BBr12Pr7 in R-3, No. 148 by HSE06 hybrid DFT (remark: 4f moments left out) → sizes of the largest moments within atomic spheres (B) 0.12 μB, sizes of the largest moments within atomic spheres (Pr) 0.10 μB
Br6H2Ir in C2/c, No. 15 by HSE06 hybrid DFT → sizes of the largest moments within atomic spheres (Ir) 0.51 μB, sizes of the largest moments within atomic spheres (Br) 0.10 μB
Cl7MnRb3 in P4/mbm, No. 127 by HSE06 hybrid DFT → sizes of the largest moments within atomic spheres (Mn) 3.15 μB
C17H15ClCuN2O2 in P-1, No. 2 by HSE06 hybrid DFT → sizes of the largest moments within atomic spheres (Cu) 0.74 μB
CuF11Pd2 in Ibam, No. 72 by HSE06 hybrid DFT → sizes of the largest moments within atomic spheres (Cu) 0.78 μB, sizes of the largest moments within atomic spheres (Pd) 0.16 μB, sizes of the largest moments within atomic spheres (F) 0.12 μB
CsMoO8S2 in P-3, No. 147 by HSE06 hybrid DFT → sizes of the largest moments within atomic spheres (Mo) 1.79 μB
AsCoO6Sr in P312, No. 149 by HSE06 hybrid DFT → sizes of the largest moments within atomic spheres (Co) 1.65 μB
CuO6Pt3 in Cmmm, No. 65 by HSE06 hybrid DFT → sizes of the largest moments within atomic spheres (Cu) 0.78 μB, sizes of the largest moments within atomic spheres (O) 0.11 μB